Simulation summary

| Formula | Space group | Case | experiment | Theory | Remark | Result |
|---|---|---|---|---|---|---|
| LuBiTe3 | R3m | - | - | r2SCAN+rVV10 shifted to the HSE06 gap | - | theoretical onset above band gap 0.00 eV; onset of direct absorption at 10 per μm 1.67 eV; direct absorption at 589 nm 27 per μm; efficiency of an ideal solar cell 0.5 μm thick by direct absorption 32.8 % |
| Sn4Se7 | R-3 | - | - | r2SCAN+rVV10 | - | theoretical band gap 0.0 eV |
| Ca2TaWO6 | P21/c | - | - | r2SCAN+U | - | gap slope with pressure -13.6 meV/GPa; theoretical gap slope with log volume 2.41 eV; theoretical least direct gap slope with log volume 2.25 eV; log moment slope with log volume 0.19; hydrostatic bulk modulus 177 GPa |
| Y2ScP2 | P4/mbm, No. 127 | - | - | r²SCAN | - | shear modulus 61.8 GPa; Young's modulus 151 GPa; Poisson ratio 0.22; density 4.46 g/cm³; hydrostatic bulk modulus 91.4 GPa; universal anisotropy index 0.02 |
| Y2C3Sb | C2/m, No. 12 | - | - | r2SCAN+rVV10 | - | formation energy -0.6 eV/atom |
| Bi2Ge2O7 | Fd-3m, No. 227 | - | - | HSE | - | formation energy -1.4 eV/atom |
| (010)-oriented Ba8IrPtAu2 surface | P2/m, No. 10 | top layer a half layer of Ba2Pt, then Ba2Au | - | r²SCAN | - | surface energy 0.5 J/m2 |
| MgAl2O4 | Cmcm, No. 63 | under uniaxial strain of +1% in the [001] direction | - | evGW0@r2SCAN | - | theoretical band gap 8.5 eV |
| PbCdOS | P6_3mc, No. 186 | - | - | r²SCAN | - | energy above hull 91 meV/atom; cohesive energy 3.36 eV/atom; density 7.02 g/cm³; formation energy with spin-orbit coupling -0.866 eV/atom |
| NaSr2LaSe4 | P2/m, No. 10 | - | - | r2SCAN+rVV10 | - | mean Bader charge (Na) 0.86 e; mean Bader charge (Sr) 1.50 e; mean Bader charge (La) 1.86 e; mean Bader charge (Se) -1.43 e |
| CaTa2O3(PO4)2 | C2/c, No. 15 | mobile electrons | - | r2SCAN with spin–orbit coupling | - | highest power factor over relaxation time (300 K) 13 ×10¹⁰ W/(m K² s); highest power factor over relaxation time (600 K) 20 ×10¹⁰ W/(m K² s); highest power factor over relaxation time (900 K) 24 ×10¹⁰ W/(m K² s) |
| (11-20)-oriented ternary skutterudite Rh2Ge3Se3 surface | - | top layer a half layer of Rh4Ge2Se2, then Ge2Se2, from the bulk band edges | - | r²SCAN | - | surface ionization energy 4.6 eV |
| wurtzite ZnO | P63mc | Ga on Zn's site next to a vacancy of O | - | PBE0 | - | transition level above valence band (+3/+1) 1.63 eV |
| Al3Ga3N3P2As | Pm, No. 6 | m/n superlattice, m = 1, n = 1 | - | HSE | - | theoretical band gap 0.5 eV |
| cubic perovskite SrSiO3 | - | - | - | r²SCAN | - | mean Bader basin volume (Sr) 13.2 Å³; mean Bader basin volume (Si) 2.7 Å³; mean Bader basin volume (O) 11.0 Å³ |
| ScCu2Ga4 | R-3m, No. 166 | lattice fixed to that of ScIr2Ga4 | - | r2SCAN+SOC | - | density of states within about 0.2 eV of the Fermi level 0.310 states/eV per atom |
| Zr4Fe2Pd2Bi3Sb | C2, No. 5 | - | - | r2SCAN+rVV10 | - | volume 21 Å³/atom |
| Cs2PdH4 | P4_2/mnm, No. 136 | - | - | r2SCAN+rVV10 and r2SCAN | - | electron Frohlich coupling 5.59; mean longitudinal polar phonon 21 meV |
| MgZr3N | Pmmm, No. 47 | - | - | r²SCAN | metallic, and in good metals electrons carry most of the heat | electronic thermal conductivity by Wiedemann Franz at 300 K 20 W/(m K); bulk over shear modulus 2.44; longitudinal sound speed 5.40 km/s; transverse sound speed 2.78 km/s; mean sound speed 3.11 km/s; Debye temperature 346 K; minimum lattice thermal conductivity 0.85 W/(m K) |
| Li5TcN4 | Pmmn | - | - | r2SCAN with spin–orbit coupling | - | valence spin splitting 0.00 meV; valence spin splitting coefficient α 0.00 eV Å; conduction spin splitting 0.00 meV; conduction spin splitting coefficient α 0.00 eV Å |
| Rb4Nb2Si8O23 | P-1, No. 2 | - | - | r²SCAN | - | electrons per atom (filled shells, Rb 4p) 6.0; band centre from the valence band top (filled shells, Rb 4p) -8.47 eV; electrons per atom (filled shells, Nb 4d) 2.5; band centre from the valence band top (filled shells, Nb 4d) -3.12 eV; electrons per atom (filled shells, Si 3p) 0.9; band centre from the valence band top (filled shells, Si 3p) -4.71 eV |
| Sb2S3 | C2/m, No. 12 | - | Sb2S3 (orthorhombic): band gap 1.7 eV (0 K, approximate) | HSE | - | theoretical band gap 1.8 eV |
| YPd2Sn2 | P4/nmm | - | - | r²SCAN | - | colour CIELAB (L*) 75; colour CIELAB (a*) 3; colour CIELAB (b*) 7; colour CIELAB (C*) 8 |
| Cs2NaInI4 | P2/m, No. 10 | - | - | r²SCAN | - | lowest optical phonon at the zone centre (negative if imaginary) 18.91 cm⁻¹; mean electronic relative permittivity 3.395; long-wavelength refractive index (mean over directions) 1.843 |